Calculated properties

Within r2SCAN+rVV10, MgAu<sub>2</sub>F<sub>12</sub> (space group P-4m2) is found to have an in-plane (ab) hole effective mass of 5.4 m_e and a hole mass parallel to the c-axis of 3.4 m_e.
a-Sb<sub>0.31</sub>Te<sub>0.69</sub> was studied in r2SCAN with HSE06's shift (remark: a learned potential made the glass), where its index of refraction at 1550 nm equals 5.055.